First-principles data

compound & symmetry & functional & result \\
\hline
SnNbSe2 & P-6m2 & PBEsol & cell volume 91.47 Å³; number of formula units Z 1 \\
Mg4SrO5 & C2/m & PBEsol & unit cell volume 223.4 Å³; number of atoms in the cell 20 \\